DFT results

According to r²SCAN, In8Ag3La3 (Immm, #71) has a Drude plasma frequency of 2.33 eV, a r.m.s. Fermi speed of 4.96 ×10⁵ m/s, a product of electrical resistivity ρ and carrier mean free path λ of 48.1 ×10⁻¹⁶ Ω m², a lowest Drude plasma frequency of 1.91 eV, a max. plasma freq. of 2.70 eV and a resistivity scaling figure of merit ρλ for the best axis of 36.9 ×10⁻¹⁶ Ω m².